First-principles data

Within r²SCAN+rVV10 with HSE06 band edges, F-43m AlSb(110) on R-3m CuAlO2(01-12) is found to have a valence offset (film less substrate) of 2.17 eV and a conduction offset (film less substrate) of 0.232 eV.
Within r²SCAN+rVV10 with HSE06 band edges, orthorhombic LaYO3(110) covered by rhombohedral CaSnF6(01-12) is found to have a valence offset (film less substrate) of -4.16 eV and a conduction offset (film less substrate) of -2.55 eV.